First-principles data

compound; space group; system; theory; result; experiment
monoclinic BaBi2Ga2O7; C2; calculated at 300 K; r²SCAN; "size of cubic forces relative to harmonic forces in per cent for classical thermal motion 18; Γ_4ph as a percentage of Γ_total for heat-carrying phonons 16; wave-like tunneling share of κL in percent 13"; -
Zr2NbBeB5; P3m1; -; r²SCAN; B0 240 GPa; -
monoclinic SrLu3AlSiO9; P21/c; temperature: 300, mass of: Sr, mass: 152.0; Boltzmann equation in r²SCAN, with Sr's mass set to 152; "directionally averaged κL at 300 K from the r2SCAN phonon BTE with one element's mass altered 1.89 W m-1 K-1; maximum directional κL at 300 K from the r2SCAN phonon Boltzmann transport equation with one element's mass modified 2.02 W m-1 K-1; κ_lat along the lowest-conductivity axis (T = 300 K, BTE, r²SCAN, mass of one atomic species changed) 1.71 W m-1 K-1; κL,max/κL,min at 300 K (r²SCAN, BTE, mass of one element modified) 1.18; κ_lat (avg., isotopically pure, 300 K, r2SCAN-BTE, mass of one element modified) 1.90 W m-1 K-1; average phonon linewidth-to-frequency ratio at 300 K from the r2SCAN Boltzmann transport equation with the mass of one element modified 2.80 %"; -
monoclinic In2CrN3; C2/m; -; PBEsol+DMFT; calculated bandgap 0.59 eV; -
monoclinic CuInGa3; P21/m; -; r²SCAN; "bare intraband plasma frequency ħω_p 7.14 eV; lowest of the three principal unscreened plasma energies 5.91 eV; lowest plasmon energy 13.37 eV; negative of the ratio of the real to the imaginary part of the permittivity at 633 nm 1.3; solar absorptance at zero transmittance 16 %; visible transmittance T_vis at a film thickness of 10 nm 10 %"; -
hexagonal TiBi; P63/mmc; -; r²SCAN; magnitude of the Ti spin magnetic moment with spin-orbit coupling 0.69 μB; -
C15H9BrN6O8; P-1; -; r²SCAN+rVV10; "average Bader charge of C 0.26 e; average Bader charge of H 0.19 e; average Bader charge of O -0.47 e; average Bader charge of N -0.19 e; average Bader charge of Br -0.73 e"; -
rhombohedral BaSe; R3m; -; r²SCAN+rVV10; "ΔE_hull 80 meV/atom; cohesive energy Ec 4.78 eV/atom; ρ 4.99 g/cm³"; "BaSe (Fm-3m): cohesive energy = 800 kJ/mol (heats of formation); BaSe (cubic, Fm-3m): density = 5.02 g/cm³ (298 K)"
rhombohedral HgCdBr2; R-3m; -; r²SCAN+rVV10; "ab-plane effective electron mass 0.31 m₀; electron effective mass me* along the c direction 0.22 m₀"; -
NbSi2/Ga2AsP(001) stack; -; -; r²SCAN; interfacial energy 1.34 J/m2; -
W6Mo5Mn; P-1; -; r²SCAN; "W 5d partial density of states at the Fermi level per eV per W atom 0.39; Mo 4d partial density of states at the Fermi level per eV per Mo atom 0.45; Mn 3d partial density of states at the Fermi level per eV per Mn atom 0.58"; -
orthorhombic CaPdPtIn5; Imm2; -; r²SCAN; "electric field gradient Vzz at Ca 3.05 ×10²¹ V/m²; Ca-site field-gradient asymmetry parameter 0.25; magnitude of e²qQ/h at the Ca site 3.01 MHz; highest Ca NQR frequency 0.641 MHz; electric field gradient Vzz at Pd 2.23 ×10²¹ V/m²"; -